Hf3Se3S2Te in P1, no. 1
functional: r2SCANh
computed band gap: 1.23 eV